Compound; Space group; Functional; Result
Sc4RhGa2Al; R-3m; DFT (r2SCAN); "ΔE_hull 96 meV per atom; crystal binding energy relative to isolated atoms 4.53 eV per atom; N(EF) 0.40 per eV per atom; unenhanced Sommerfeld coefficient γ 7.52 mJ/(mol K²); crystal density 5.09 g/cm^3"
hexagonal CaMn6Ge6; P6/mmm, no. 191; DFT (r2SCAN); "ΔE_hull 88 meV per atom; crystal binding energy relative to isolated atoms 3.65 eV per atom; N(EF) 0.39 per eV per atom; unenhanced Sommerfeld coefficient γ 11.8 mJ/(mol K²); crystal density 7.01 g/cm^3"
monoclinic Sc3Ni4Ga2; C2/m, no. 12; DFT (r2SCAN); "ΔE_hull 73 meV per atom; crystal binding energy relative to isolated atoms 4.60 eV per atom; N(EF) 0.59 per eV per atom; unenhanced Sommerfeld coefficient γ 12.42 mJ/(mol K²); crystal density 6.11 g/cm^3"
hexagonal Ag2ZnAl3; P63/mmc, no. 194; DFT (r2SCAN); "ΔE_hull 45 meV per atom; crystal binding energy relative to isolated atoms 2.99 eV per atom; N(EF) 0.34 per eV per atom; unenhanced Sommerfeld coefficient γ 4.74 mJ/(mol K²); crystal density 6.22 g/cm^3"
monoclinic Pd11In5; P2/m, no. 10; DFT (r2SCAN); "ΔE_hull 7 meV per atom; crystal binding energy relative to isolated atoms 4.11 eV per atom; N(EF) 0.23 per eV per atom; unenhanced Sommerfeld coefficient γ 8.8 mJ/(mol K²); crystal density 11.07 g/cm^3"
MgZnAl2; I-4m2; DFT (r2SCAN); "ΔE_hull 90 meV per atom; crystal binding energy relative to isolated atoms 2.57 eV per atom; N(EF) 0.35 per eV per atom; unenhanced Sommerfeld coefficient γ 3.32 mJ/(mol K²); crystal density 3.53 g/cm^3"
orthorhombic Mn5Ru6Si; Immm, no. 71; DFT (r2SCAN); "ΔE_hull 4 meV per atom; crystal binding energy relative to isolated atoms 5.15 eV per atom; N(EF) 0.58 per eV per atom; unenhanced Sommerfeld coefficient γ 16.6 mJ/(mol K²); crystal density 9.54 g/cm^3"
orthorhombic La10NiSi5; Fmm2, no. 42; DFT (r2SCAN); "ΔE_hull 8 meV per atom; crystal binding energy relative to isolated atoms 4.80 eV per atom; N(EF) 0.65 per eV per atom; unenhanced Sommerfeld coefficient γ 24.5 mJ/(mol K²); crystal density 5.85 g/cm^3"
Ba2Pt8P; Amm2; DFT (r2SCAN); "ΔE_hull 0.0 meV per atom; crystal binding energy relative to isolated atoms 5.55 eV per atom; N(EF) 0.38 per eV per atom; unenhanced Sommerfeld coefficient γ 9.9 mJ/(mol K²); crystal density 14.5 g/cm^3; energy of formation including the spin-orbit interaction -0.700 eV per atom"
monoclinic FeCoAs4; P2/m, no. 10; DFT (r2SCAN); "ΔE_hull 18 meV per atom; crystal binding energy relative to isolated atoms 3.69 eV per atom; N(EF) 0.12 per eV per atom; unenhanced Sommerfeld coefficient γ 1.68 mJ/(mol K²); crystal density 7.49 g/cm^3"
Sc4Ni2CuGa; R-3m; DFT (r2SCAN); "ΔE_hull 23 meV per atom; crystal binding energy relative to isolated atoms 4.48 eV per atom; N(EF) 0.58 per eV per atom; unenhanced Sommerfeld coefficient γ 10.96 mJ/(mol K²); crystal density 5.35 g/cm^3"
HfPt4Zn2Ga; P4/mmm; DFT (r2SCAN); "ΔE_hull 90 meV per atom; crystal binding energy relative to isolated atoms 5.12 eV per atom; N(EF) 0.25 per eV per atom; unenhanced Sommerfeld coefficient γ 4.64 mJ/(mol K²); crystal density 15.63 g/cm^3; energy of formation including the spin-orbit interaction -0.735 eV per atom"
Co5Ni6Pt; Cmmm; DFT (r2SCAN); "ΔE_hull 22 meV per atom; crystal binding energy relative to isolated atoms 4.80 eV per atom; N(EF) 0.71 per eV per atom; unenhanced Sommerfeld coefficient γ 19.9 mJ/(mol K²); crystal density 10.51 g/cm^3; energy of formation including the spin-orbit interaction -0.029 eV per atom"
Pd3AuZn8; C2/m; DFT (r2SCAN); "ΔE_hull 64 meV per atom; crystal binding energy relative to isolated atoms 2.62 eV per atom; N(EF) 0.28 per eV per atom; unenhanced Sommerfeld coefficient γ 7.9 mJ/(mol K²); crystal density 10.1 g/cm^3; energy of formation including the spin-orbit interaction -0.327 eV per atom"
orthorhombic Pd7Pt2Bi2; Imm2, no. 44; DFT (r2SCAN); "ΔE_hull 22 meV per atom; crystal binding energy relative to isolated atoms 4.22 eV per atom; N(EF) 0.73 per eV per atom; unenhanced Sommerfeld coefficient γ 19.0 mJ/(mol K²); crystal density 13.54 g/cm^3; energy of formation including the spin-orbit interaction -0.119 eV per atom"
La6Sn2Si; Amm2; DFT (r2SCAN); "ΔE_hull 40 meV per atom; crystal binding energy relative to isolated atoms 4.55 eV per atom; N(EF) 0.71 per eV per atom; unenhanced Sommerfeld coefficient γ 15.03 mJ/(mol K²); crystal density 6.30 g/cm^3; energy of formation including the spin-orbit interaction -0.688 eV per atom"